First-principles data

- Ni2GeO4 in Fd-3m, +2% biaxial strain in the (001) plane: r2SCAN+rVV10 mean atomic volume 10.0 Å^3/atom
- Zr2RuGa8 in P4/mmm, No. 123: r²SCAN interband part of Im ε(ω) at a photon energy of 3 eV 17, interband part of Im ε(ω) at a photon energy of 5 eV 12